Calculated properties

compound	symmetry	functional	remark	net spin moment [μB per atom]
Nd5TeSe4	C2/m, No. 12	r²SCAN+rVV10	4f moments left out	0.00
C20H28N4NiO14	P-1, No. 2	r²SCAN+rVV10	-	0.03
CH10Cl3MnNO2	P21/c	r²SCAN+U+rVV10	-	0.00
Fe3O8	R-3m, No. 166	r²SCAN+U	-	0.00